Calculated properties

Ag3Ga4O8 [R-3m] by r2SCAN -> unit-cell volume (hexagonal axes, Z = 3) 561.6 Å³
Ta3SnTe6 [P6_3/mcm] by MACE-MPA-0 (machine-learned potential) -> unit-cell volume 592.9 Å³, number of atoms in the cell 20, volume per atom 29.65 Å³